Calculated properties

V₄O₃F₉ (P1, no. 1) by r²SCAN+U shifted to the HSE06 gap → theoretical onset above band gap 0.22 eV, onset of direct absorption at 10 per μm 2.86 eV, direct absorption at 589 nm 0.00 per μm, efficiency of an ideal solar cell 0.5 μm thick by direct absorption 9.8 %
V5Se8 (C2/m) by r²SCAN → elastic constant (C44) 50.7 GPa, elastic constant (C55) 39.8 GPa, elastic constant (C66) 41.2 GPa, elastic constant (C15) 1.2 GPa, elastic constant (C25) -5.4 GPa, elastic constant (C35) 5.8 GPa
α-germanium(II) sulfide, holes by r²SCAN + SOC → Seebeck coefficient at 900 K (doping 1e+18 per cm³) 701 μV/K, Seebeck coefficient at 900 K (doping 1e+19 per cm³) 513 μV/K, Seebeck coefficient at 900 K (doping 1e+20 per cm³) 320 μV/K, Seebeck coefficient at 900 K (doping 1e+21 per cm³) 157 μV/K
mercuric sulfide (HgS) (P3m1, no. 156) by HSE06 → theoretical smallest direct gap 0.408 eV [expt.: HgS (α (cinnabar, hexagonal), P3121): band gap 2.0 eV]
ZrSnTe (I4/mmm) by Meep, on r²SCAN+rVV10 → wire grid's extinction ratio at 365 nm 30.3 dB, wire grid's transmittance at 365 nm 65 %
RbZnNpTe₃ (Cmcm, no. 63) by r²SCAN+rVV10 → energy above hull 4 meV/atom, cohesive energy 3.62 eV/atom, density 6.08 g/cm³, formation energy with spin-orbit coupling -1.055 eV/atom
PdPt14Sb (Cmmm) by r²SCAN → reflectance (450 nm) 65 %, reflectance (550 nm) 71 %, reflectance (633 nm) 75 %, reflectance (650 nm) 76 %
Ti₃Cd₂B₄ (P3̄m1, no. 164) by r²SCAN+rVV10 → volume 12.1 Å³ per atom
Rb2ZnSnTe4 (I-42m), -1.5% uniaxial strain along [001] by r²SCAN → volume 35.7 Å³ per atom
zinc-blende GeSi (F4̄3m, no. 216) by HSE06+D3 → theoretical band gap 1.05 eV [expt.: Si0.5Ge0.5 (alloy, amorphous): optical gap 1.45 eV (film, hydrogenated a-Si,Ge:H, about 50 at.% Ge, glow discharge, Tauc plot)]
ScZrOs₂ (Fm3̄m, no. 225) by Eliashberg theory (on r²SCAN's linear response, with PBEsol's spin-orbit correction) → Sommerfeld coefficient γ in r2SCAN, with any correction for spin-orbit coupling 7.34 mJ/(mol K²), superconducting temperature by anisotropic Eliashberg theory in r2SCAN, with any correction for spin-orbit coupling 0.0 K, electron-phonon coupling λ 0.28, superconducting temperature by isotropic Eliashberg theory in r2SCAN, with any correction for spin-orbit coupling 0.0 K, product of λ and the phonons' mean square energy in r2SCAN, with any correction for spin-orbit coupling 125 meV², logarithmic mean energy of the phonons that couple 18.2 meV
La₂Co₂SnSi (P4mm, no. 99), 119Sn Mössbauer parameters by r²SCAN → isomer shift against CaSnO3 or SnO2 (Sn) 1.74 mm/s, quadrupole splitting (Sn) -0.01 mm/s, field gradient Vzz (Sn) 0.093 ×10²¹ V/m², field gradient's asymmetry (Sn) 0.00
GaRh2Se4 (Fd-3m) by r²SCAN → formation energy -0.54 eV per atom
AgTe₂F₉ (P1̄, no. 2) by r²SCAN shifted to the HSE06 gap → refractive index at 589 nm (at 23° from a) 1.63, refractive index at 589 nm (at 35° from c) 1.65, refractive index at 589 nm (at 45° from b) 1.70
GaB₂As₃ (P3m1, no. 156), same cell size and shape as GaB₂P₃ by r²SCAN → lowest optical phonon at the zone centre (negative if imaginary) 64.73 cm⁻¹
CuMgInTe₃ (Cm, no. 8) by HSE06 + SOC → undoped Seebeck coefficient (best conducting, 600 K) -425 μV/K, undoped Seebeck coefficient (best conducting, 900 K) -290 μV/K, undoped Seebeck coefficient (second, 600 K) -635 μV/K, undoped Seebeck coefficient (second, 900 K) -368 μV/K, undoped Seebeck coefficient (third, 600 K) -806 μV/K, undoped Seebeck coefficient (third, 900 K) -474 μV/K
amorphous Nb0.6Ge0.4O2.3 on Si by r²SCAN with hybrid band edges (remark: a learned potential made the glass; this method failed its lab check) → electron barrier 1.061 eV, hole barrier 4.006 eV
largely disordered Zr₃Rh in contact with a-Al₂O₃ by r²SCAN (remark: a learned potential made the glass; this method failed its lab check) → effective work function 3.961 eV
Ge3Si13 (P1) by r²SCAN + SOC (remark: The undoped crystal's own electrons and holes change the coefficient by 10 μV/K or more up to 10¹⁹ per cm³ at 900 K, and the second set's often at heavier doping and lower temperature too. Those values hang on the gap, and on giving electrons and holes the same relaxation time. r2SCAN usually makes a gap too narrow. HSE06 gives these bands a gap of 1.06 eV) → undoped carriers of each sign (600 K) 6.4e+16 per cm³, undoped carriers of each sign (900 K) 1.3e+18 per cm³
Li3SbS3 (Pna21) by r²SCAN → rms displacement along one axis at 298 K (Li) 0.165 Å, rms displacement along one axis at 298 K (Sb) 0.113 Å, rms displacement along one axis at 298 K (S) 0.121 Å
Li3YPu2S6 (C2/m) by r²SCAN → hole mass (along b) 46 m_e
Li₄Pd₂SnGe (R3m, no. 160) by r²SCAN+rVV10 → bulk modulus 79 GPa
AgC3O5N5 (P21/c), O vacancy, site 4e at 0.1 0.66 0.47 by r²SCAN with HSE06 band edges (remark: Its formation energy is below zero at every Fermi level, so either the crystal takes up this defect in bulk, or a competing phase that would limit it isn't listed) → zero phonon line (electron capture at charge +1) 1.96 eV, relaxation energy (electron capture at charge +1) 0.38 eV, mean phonon energy (electron capture at charge +1) 79 meV, classical barrier to nonradiative capture (electron capture at charge +1) 1.64 eV, emission peak if radiative (electron capture at charge +1) 1.58 eV, emission width at 300 K (electron capture at charge +1) 0.43 eV
CaPd₂Al (Pmmn, no. 59) by GGA-PBEsol → volume 19.6 Å³ per atom